r²SCAN run on InN7P4 (space group Pmn2_1), for T = 300 K finished: lattice thermal conductivity κ_L = 6.9 W/(m K), monoisotopic lattice thermal conductivity = 7.0 W/(m K), κ_L at 100 nm grain size = 5.8 W/(m K), phonon thermal diffusivity = 3.4 mm²/s, volumetric heat capacity at constant volume = 2.02 MJ/(m³ K), anharmonic linewidth/frequency (heat-capacity-weighted, %) = 1.0
r²SCAN run on FeSi2 (space group C2/m) finished: smallest silicon–silicon separation d_min = 2.27 Å, shortest Fe–Si bond length = 2.28 Å
r2SCAN + SOC run on La(HCO2)3 (space group R3m) finished: spin splitting of the valence band = 3 meV, conduction-band spin splitting = 0.00 meV, SOC-induced spin-splitting parameter α (conduction band) = 0.06 eV Å
HSEsol run on PbLa2Se4 (space group I-42d) (remark: without LO-TO splitting) finished: highest optical phonon frequency at Γ = 174 cm⁻¹
vdW-DF3-opt1 run on Co7Ge6Hf4 (space group Im-3m), Sc-on-Hf substitution (ScHf), site fraction 1/8 (remark: doubtful: it includes the strain energy of another functional's geometry) finished: substitution energy = -0.4 eV
r²SCAN run on Au3Ge4SnSr2 (space group P-4m2) finished: ΔH_f = -0.4 eV/atom
r²SCAN run on ordered CdS0.125Se0.875 (space group P3m1) finished: calculated min. direct gap = 1.108 eV
r2SCAN+U run on ZnNi3O7 (space group R-3) finished: average Bader charge of Zn = 1.41 e, average Bader charge of Ni = 1.55 e, average Bader charge of O = -0.87 e
r²SCAN run on BaSr2LaPt (space group P4/mmm) finished: electronic DOS at the Fermi energy = 0.78 per eV per atom
r2SCAN+rVV10 run on Bi2MgSe4 (space group R-3m) finished: largest phonon frequency in the Brillouin zone = 277 cm⁻¹, highest longitudinal-optic mode frequency at the Brillouin zone centre = 277 cm⁻¹, mean phonon frequency = 120 cm⁻¹, T_D derived from the average phonon frequency = 231 K, largest phonon DOS gap = 0 cm⁻¹, zero-point energy (ZPE) = 22.4 meV per atom
r²SCAN run on KTl2AgF8 (space group Pmmm) finished: Ag 4d orbital occupancy per atom = 9.9, occupied Ag 4d band center relative to the valence band maximum = -0.45 eV, F 2p orbital occupancy per atom = 5.6, occupied F 2p band center relative to the valence band maximum = -3.46 eV
r²SCAN run on As4HfPd4TiZr (space group Pm) finished: stiffness matrix element C46 = 1.4 GPa
r²SCAN run on LiSc2RuO6 (space group P21/c) finished: m_e* = 4.70 m0
PBEsol run on GaRh2Zr (space group Fm-3m) finished: electronic density of states near the Fermi level (within about 0.2 eV) = 0.838 states/eV per atom, ⟨v_F⟩ = 3.014 10⁵ m/s
PET-MAD-S 1.6 (machine-learned potential) run on CsH2N (space group Cm), biaxially strained by +2% in the (100) plane, cell otherwise fixed (remark: doubtful: it relaxed to a cell whose proportions differ from the given one's by over 8%) finished: softest optical mode frequency at q = 0 (negative if unstable) = 43.43 cm⁻¹
HSE06 run on beta-Ga2O3 (space group C2/m), complex of an O interstitial and a Ge-on-Ga substitution (O_i–Ge_Ga) (remark: shallow levels aren't counted) finished: most positive stable net charge = 2 e, most negative stable charge state = -1 e
r²SCAN run on CdF8Rb3Tl3 (space group R-3m) finished: in-plane electron effective mass m*_ab = 0.61 m0, m_e* along c = 0.44 m0
HSE06 run on BaBePuN3 (space group P21/m) finished: calculated E_g^dir = 1.37 eV
r²SCAN run on Br2ClMgNa (space group Pnma) finished: calculated E_gap = 4.8 eV
r²SCAN run on NbPd8 (space group I4/mmm) finished: smallest palladium–palladium separation d_min = 2.72 Å, shortest Nb–Pd bond length = 2.73 Å
rVV10 run on Ge2PtSe2Te2 (space group C2/m), free-standing 2D crystal, 1L finished: energy of cleavage = 0.4 J/m²
r²SCAN run on CoNi4V3 (space group I4/mmm) finished: ε_1 at 633 nm = -1.7, imaginary part of the dielectric constant at a wavelength of 633 nm = 37
HSE06 run on Ba2O6SrW (space group Fm-3m) finished: calculated E_g^dir = 4.29 eV, calculated E_g^SOC = 4.23 eV, calculated minimum direct band gap with spin-orbit coupling = 4.28 eV
r²SCAN run on Al3EuGa (space group I4mm) finished: Eu 5d contribution to N(E_F) in states per eV per Eu atom = 0.30, Eu 4f contribution to N(E_F) in states per eV per Eu atom = 0.27, Ga 4s contribution to N(E_F) in states per eV per Ga atom = 0.068, Ga 4p contribution to N(E_F) in states per eV per Ga atom = 0.19, Al 3p contribution to N(E_F) in states per eV per Al atom = 0.15